DFT results

According to r2SCAN, Ca₂PdIn₆ (space group P3̄m1, #164) has an elastic stiffness C11 of 78.0 GPa, an elastic stiffness C12 of 37.2 GPa, an elastic stiffness C13 of 49.2 GPa, an elastic stiffness C33 of 60.9 GPa, an elastic stiffness C44 of 16.5 GPa and an elastic stiffness C14 of -2.1 GPa. According to r2SCAN, ZrPt₇Ge₂ (space group I4/mmm, #139) has a compression modulus of 212 GPa. According to r2SCAN+U, Cu2O(SeO3) (space group P213) has an energy above the hull (EAH) of 2 meV/atom and a volumetric mass density of 5.03 g/cm^3. According to r2SCAN, Ba₂PdGa₂ (space group C2/m, #12) has a 400–700 nm absorption cross section per volume of a sphere in water in the small-particle limit of 26 μm²/μm³ and a 700–1350 nm absorption cross section per volume of a sphere in water in the small-particle limit of 6.5 μm²/μm³. At the r2SCAN level, Sr₃SnGe₃ (space group Cmcm, #63) shows a mean Bader effective charge Q_B of Sr of 1.33 e, a mean Bader effective charge Q_B of Sn of -0.57 e and a mean Bader effective charge Q_B of Ge of -1.14 e. At the r2SCAN+DMFT at 600 K with a fixed double counting level, MnFe₅ (space group Cmmm, #65) (double counting: fixed, bands: r2scan, kelvin: 600) shows a sensitivity of the electrical resistivity to a factor-of-ten decrease in the assumed scattering rate of 8 %, a S²σ (paramagnetic, DMFT, T = 600 K) of 0.0 μW/(cm K²) and a paramagnetic-state electron thermal conductivity at 600 K from dynamical mean-field theory of 17.3 W m-1 K-1. According to r2SCAN, Zr₄AgAu₃ (space group P4mm, #99) has an interband part of Im ε(ω) at a photon energy of 3 eV of 14 and an interband part of Im ε(ω) at a photon energy of 5 eV of 9.1. At the r2SCAN level, the point defect Clᵢ in Ni₃Cu (space group I4/mmm, #139) (remark: with the framework broken) shows a binding energy (BE) of one additional Cl atom of -4.12 eV. At the HSE06 level, K₃FeOs₂O₉ (space group P3̄m1, #164) shows a maximum absolute local magnetic moment on Fe (atomic-sphere integration) of 4.00 μ_B and a maximum absolute local magnetic moment on Os (atomic-sphere integration) of 0.67 μ_B. At the r2SCAN level, Y₄SnCSb (space group Cmcm, #63) shows a mean Bader effective charge Q_B of Y of 1.63 e, a mean Bader effective charge Q_B of Sn of -2.20 e, a mean Bader effective charge Q_B of C of -2.31 e and a mean Bader effective charge Q_B of Sb of -2.00 e. At the r2SCAN+U level, BaV₃O₈ (space group P1̄, #2) shows an elastic stiffness C11 of 134 GPa, an elastic stiffness C12 of 30.0 GPa, an elastic stiffness C13 of 32.7 GPa, an elastic stiffness C22 of 122 GPa, an elastic stiffness C23 of 32.2 GPa and an elastic stiffness C33 of 58.9 GPa. At the r2SCAN+rVV10 level, K₂SrAu₄ (space group R3̄m, #166) shows a volume per atom of 26.2 Å^3/atom. According to MACE-MPA-0 (machine-learned potential), SrCoRuGe₂ (space group I4̄m2, #119) has a lowest ω_opt(Γ) (< 0 if imaginary) of 111.0 cm⁻¹. According to optPBE-vdW, the SrLaNiO₄ (100) surface (space group I4mm, #107) (9.5-Å-thick slab) (remark: doubtful) has a spin polarization near E_F of -29.24 %. According to r2SCAN+U, Sr₂ScMoO₆ (space group P2₁/c, #14) has a calculated direct band gap of 0.82 eV. At the r2SCAN+U+rVV10 level, CuZn(OH)₃Cl (space group P2₁/m, #11) shows a Néel transition temperature of 3.6 K, a mean-field transition temperature T_MF of 5.9 K, a Weiss temperature of 0.85 K, a spin wave (SW) bandwidth W_SW of 4.8 meV, a maximum magnon velocity of 1.1 km s⁻¹ and a lowest magnon velocity of 0.24 km s⁻¹.